Simulation summary

formula  symmetry  case  method  result
PaBr11  #2  -  HSE06 hybrid DFT  calculated band gap 2.8 eV
NaPb2PuBr8  P-1  -  r²SCAN+U  magnetisation μ0M 0.14 T
La3YRh4  #8  -  MACE-MPA-0 (machine-learned potential)  cell volume per atom 23 Å³/atom
SrTi0.5Hf0.5O3/Pb0.5Sr0.5TiO3 heterojunction, coherently strained to (001)-oriented SrTi0.5Hf0.5O3  -  -  a dielectric-dependent hybrid + SOC  hole barrier from SrTi0.5Hf0.5O3 into Pb0.5Sr0.5TiO3 -1.195 eV; calculated energy gap of SrTi0.5Hf0.5O3 4.728 eV; calculated energy gap of Pb0.5Sr0.5TiO3 2.622 eV
Ba2AuSe  Cmcm  -  r²SCAN+rVV10  average QTAIM atomic volume of Ba 29.4 Å3; average QTAIM atomic volume of Au 38.0 Å3; average QTAIM atomic volume of Se 42.6 Å3
2H-lead(II) iodide  -  valence-band holes  r²SCAN + SOC  thermoelectric power at 300 K and a carrier density of 1e+18 cm⁻³ 480 uV/K; thermoelectric power at 300 K and a carrier density of 1e+19 cm⁻³ 293 uV/K; thermoelectric power at 300 K and a carrier density of 1e+20 cm⁻³ 169 uV/K; thermoelectric power at 300 K and a carrier density of 1e+21 cm⁻³ 80 uV/K
NZP-type KHf2(PO4)3  -  -  HSE06 hybrid DFT  calculated band gap 7.0 eV
MnSb3(PO4)6  #1  -  r²SCAN+U  elastic modulus c24 -9.8 GPa; elastic modulus c25 -7.0 GPa; elastic modulus c26 -7.2 GPa; elastic modulus c34 4.3 GPa; elastic modulus c35 -1.9 GPa; elastic modulus c36 -0.2 GPa
Mg2AsH  P21/m  -  r2SCAN meta-GGA  Vzz at the As nucleus -0.142 ×10²¹ V/m²; arsenic electric field gradient (EFG) asymmetry parameter 0.83; absolute value of eQV_zz/h at the arsenic nucleus 1.07 MHz; highest NQR transition frequency for As 0.594 MHz; Vzz at the H nucleus 1.08 ×10²¹ V/m²; hydrogen electric field gradient (EFG) asymmetry parameter 0.06
CaIrAlSi2  #119  -  r2SCAN meta-GGA  average QTAIM atomic volume of Ca 12.7 Å3; average QTAIM atomic volume of Ir 25.5 Å3; average QTAIM atomic volume of Al 5.9 Å3; average QTAIM atomic volume of Si 20.1 Å3
Hf2Zr2S5Te3  Pm  -2.4% uniaxial strain along [001]  r²SCAN+D3(BJ)  longest Hf–X distance (X = first-shell neighbor) 2.877 angstrom; strain averaged over the two transverse directions 0.546 %
HfTa3Si2  Fmm2  (101) surface  r2SCAN meta-GGA  surface formation energy 2.6 J/m2
chalcostibite copper antimony disulfide  -  -  r²SCAN+rVV10  maximum phonon wavenumber 348 cm⁻¹; highest LO phonon frequency at Γ 348 cm⁻¹; arithmetic mean of the phonon frequencies 179 cm⁻¹; first-moment Debye temperature 343 K; largest frequency gap in the phonon band structure 15 cm⁻¹; energy of zero-point lattice vibrations 33.2 meV atom⁻¹
CsY2TlS4  #187  -  DFT (PBEsol)  lowest Γ-point phonon frequency excluding acoustic modes (imaginary reported as negative) 39.62 cm⁻¹; direction-averaged optical dielectric constant 6.264; directionally averaged long-wavelength refractive index 2.503; birefringence Δn (ne − no) -0.058
LiCd2InS4  Cm  -  r²SCAN shifted to the HSE06 gap  calculated absorption edge offset above Eg 0.09 eV; optical absorption edge at 10 μm⁻¹ (direct transitions only) 3.87 eV; absorption coefficient at 589 nm from direct transitions 0.00 per μm; η_max of an ideal 0.5 μm thick solar cell (direct transitions only) 13.5 %
La2MnZnAs2O2  #115  -  r2SCAN meta-GGA  closest La–O contact distance 2.38 angstrom; closest Mn–As contact distance 2.56 angstrom; closest Zn–As contact distance 2.56 angstrom